Within r2SCAN, L12 ScPd3 (space group Pm-3m) is found to have a ΔEf of -0.87 eV per atom.
orthorhombic Be2 Mg1 Rb2 S4 (space group C222, orthorhombic) was studied in PBE, where its V/N equals 22.9 Å^3/atom.
Within r²SCAN+U, NaFe2F7 (space group C2/c) is found to have a theoretical density of 3.14 g/cm^3 and a formation energy ΔEcp relative to the most competing phases of 37 meV/atom.
Within r²SCAN, for the best-conducting or the mean polarisation, Nb2SnC MAX phase (space group P63/mmc) is found to have a lowest plasmon energy for the electric field along the most conductive direction or averaged over directions of 18.49 eV.